First-principles data

Formula  Symmetry  System  Functional  Remark  Result
orthorhombic HfNb2Ta6C6  Immm, no. 71  -  r2SCAN  -  theoretical band gap 0.00 eV
L21 Cu2ZnAl  Fm-3m  -  r2SCAN  -  nearest neighbours (Cu–Al) 2.54 Å; nearest neighbours (Cu–Zn) 2.54 Å
rhombohedral TlLuS2  R-3m, no. 166  conduction electrons  HSE06 with spin–orbit coupling  -  highest power factor over relaxation time (300 K) 12 ×10¹⁰ W/(m K² s); highest power factor over relaxation time (600 K) 32 ×10¹⁰ W/(m K² s); highest power factor over relaxation time (900 K) 55 ×10¹⁰ W/(m K² s)
T′-phase lanthanum copper oxide  -  -  GW (G₀W₀@HSE06)  -  quasiparticle weight at valence top 0.77; quasiparticle weight at conduction bottom 0.74
NaTlTa2O7  Imma  (010) surface  r²SCAN+rVV10  a learned potential puts a cut that couldn't be used 0.23 J/m² lower  surface semilocal ionisation energy 7.13 eV; surface semilocal electron affinity 5.59 eV
YCo3ZnB  P6/mmm  -  r2SCAN  -  resistivity times mean free path along worst axis 15.0 ×10⁻¹⁶ Ω m²; spin polarisation of current 39 %
rock-salt aluminium nitride  -  Ti_Al, optimal growth conditions for forming the defect  r²SCAN with HSE06 band edges  -  formation energy with Fermi level in mid gap 1.81 eV
tetragonal Cs5AuI4  I4/m, no. 87  -  r²SCAN+rVV10  -  volume 54.4 Å³ per atom
Sr2Cu3GaSn4  P-4m2  on the lattice of Sr2Ag3GaSn4  PBEsol  doubtful  density of states within about 0.2 eV of the Fermi level 0.417 states/eV per atom
orthorhombic Ti6Co5Cu  Immm, no. 71  -  r2SCAN  -  mean Bader charge (Ti) 1.31 e; mean Bader charge (Co) -1.34 e; mean Bader charge (Cu) -1.18 e
orthorhombic Sr2PtAs3  Fmmm, no. 69  -  r²SCAN+rVV10  -  colour CIELAB (L*) 71; colour CIELAB (a*) -2; colour CIELAB (b*) -4; colour CIELAB (C*) 4
tetragonal SnSi2As4  P-42m, no. 111  temp. 600 K  r2SCAN  -  cubic forces at classical thermal displacements percent of harmonic 22; four phonon percent of heat carrying phonons scattering 13; tunnelling percent of conductivity 2
monoclinic SrLaCuSbO6  Pc, no. 7  -  r²SCAN+U  -  energy above hull 22 meV/atom; density 6.55 g/cm³; formation energy with spin-orbit coupling -2.439 eV/atom
CuGaGeS4  I-4  -  HSE06  -  theoretical band gap 2.83 eV
triclinic C24H22CuN4O8  P-1, no. 2  -  r²SCAN+rVV10  -  electron density of states mass 13 m_e; effective density of conduction states at 300 K 1.2e+21 per cm³; distance to the next conduction band of its spin 0.93 eV; distance to the conduction bottom of the other spin 0.93 eV; hole density of states mass 12 m_e; effective density of valence states at 300 K 1e+21 per cm³
trigonal Ga2AlPAs2  P3m1, no. 156  -0.75% isotropic strain within the (0001) plane  mBJ  -  theoretical smallest direct gap 2.069 eV